DFT results

According to r2SCAN, Na2SrAsH [P4/mmm] has a cell volume of 106.2 Å³ and a number of formula units Z of 1.

According to WC, CdHg5S4Te2 [P3m1] has a volume of the conventional unit cell (Z = 1) of 342.0 Å³.

At the r2SCAN+rVV10 level, BaLa2S4 [C2/m] shows a cell volume V of 822.1 Å³ and a number of formula units Z of 4.

According to BLYP, InNbO4 [P2/c] has a conventional cell volume of 154.1 Å³ and a number of atoms in the cell of 12.